Simulation summary

compound, space group, method, reflectance (λ = 450 nm) [%], reflectance (λ = 550 nm) [%], reflectance (λ = 633 nm) [%], reflectance (λ = 650 nm) [%]
intermetallic Ca2CuSn3, Pmm2, r2SCAN, 47, 52, 46, 46
Bi2O5B, Cmc21, r2SCAN, 13, 13, 11, 12
rhodium zinc germanide Rh4Zn5Ge, C2/m, r2SCAN, 48, 53, 55, 55
intermetallic Mg7Ga2Al2, C2/m, r2SCAN, 83, 83, 83, 83
intermetallic ScPt2Ga2, P21/m, r2SCAN, 49, 48, 46, 46
lutetium osmium boride LuOsB2, Pnma, r2SCAN, 46, 47, 50, 49
intermetallic CaPd2Zn4, P42/mnm, r2SCAN, 47, 62, 62, 61
intermetallic ScNiRhPt, Pmmm, r2SCAN, 58, 54, 53, 54